DFT results

When hexagonal YZnAl [P-6m2, #187] is calculated with r2SCAN meta-GGA, the Y 4d orbital occupancy per atom is 2.4, the band center ε_4d − E$_{F}$ of occupied Y states is -1.89 eV, the Zn 3d orbital occupancy per atom is 9.9, the band center ε_3d − E$_{F}$ of occupied Zn states is -7.35 eV, the Al 3p orbital occupancy per atom is 2.7 and the band center ε_3p − E$_{F}$ of occupied Al states is -2.20 eV.

We ran r²SCAN+rVV10 on orthorhombic Cs$_{2}$BaZnBi$_{2}$ [Pmc2$_{1}$, #26] and found that its Cs 5p orbital occupancy per atom is 6.0, its band center ε_5p − E$_{F}$ of occupied Cs states is -10.54 eV, its Ba 5p orbital occupancy per atom is 6.0, its band center ε_5p − E$_{F}$ of occupied Ba states is -13.92 eV, its Zn 3d orbital occupancy per atom is 10 and its band center ε_3d − E$_{F}$ of occupied Zn states is -7.41 eV.

We ran r2SCAN meta-GGA on tetragonal Ba$_{2}$Au$_{5}$Ga$_{3}$ [P-4m2, #115] and found that its Ba 5p orbital occupancy per atom is 6.0, its band center ε_5p − E$_{F}$ of occupied Ba states is -13.62 eV, its Au 5d orbital occupancy per atom is 9.7, its band center ε_5d − E$_{F}$ of occupied Au states is -4.43 eV, its Ga 4s orbital occupancy per atom is 1.3 and its band center ε_4s − E$_{F}$ of occupied Ga states is -6.37 eV.

We ran r2SCAN meta-GGA on tetragonal Cr$_{3}$NiPt$_{12}$ [P4/mmm, #123] and found that its Cr 3d orbital occupancy per atom is 4.9, its band center ε_3d − E$_{F}$ of occupied Cr states is -2.24 eV, its Ni 3d orbital occupancy per atom is 8.7, its band center ε_3d − E$_{F}$ of occupied Ni states is -1.97 eV, its Pt 5d orbital occupancy per atom is 8.9 and its band center ε_5d − E$_{F}$ of occupied Pt states is -3.67 eV.